First-principles data

r2SCAN+rVV10 predicts that Ti0.52La0.48O1.76 glass (remark: a learned potential made the glass; this method failed its lab check; its conductivities tend to be low) has a κAF(300 K) of 0.829 W/m·K and a 300 K thermal diffusivity of 0.355 mm²/s.
r2SCAN meta-GGA gives tetragonal Pd4 Si1 Sr4 (space group P4_2/n) a L* of 76, a CIELAB red-green coordinate a* of 1, a CIELAB b* of 6 and a chroma in the CIE L*a*b* colour space of 6.
HSE06 hybrid DFT predicts that orthorhombic silver bismuthate (space group Cmmm) has a calculated energy gap of 0.00 eV. As measured, AgBiO3 (R-3) has an optical gap of 0.8 eV (diffuse reflectance).
r2SCAN+rVV10 predicts that tetragonal Hg1 Na2 Si1 Te4 (space group I-4) has an average volume per atom of 34.5 Å³/atom.
GGA-PBEsol predicts that tetragonal Au1 Ga1 Se2 (space group P4_2/m) has an εs of 7.1.
r2SCAN meta-GGA gives orthorhombic Ir2 Pt1 Rh1 (space group Pmm2) a 4d-projected local density of states at the Fermi level per eV per rhodium atom of 1.12, a 5d-projected local density of states at the Fermi level per eV per iridium atom of 0.95 and a 5d-projected local density of states at the Fermi level per eV per platinum atom of 0.76.
r2SCAN meta-GGA gives Ti3Sn (space group Cmcm) a 3d-projected local density of states at the Fermi level per eV per titanium atom of 0.86, a 5s-projected local density of states at the Fermi level per eV per tin atom of 0.006 and a 5p-projected local density of states at the Fermi level per eV per tin atom of 0.11.
r2SCAN meta-GGA gives VFe4Pd5 (space group P4/mmm) a plasma energy ħω_p of 4.51 eV, a root mean square (RMS) electron velocity on the Fermi surface of 3.86 ×10⁵ m/s, a ρλ of 10.1 ×10⁻¹⁶ Ω m², a smallest principal plasma frequency of 2.83 eV, a ħω_p (max) of 5.15 eV and a product of bulk resistivity and mean free path (ρ0λ) along the optimal axis of 7.62 ×10⁻¹⁶ Ω m².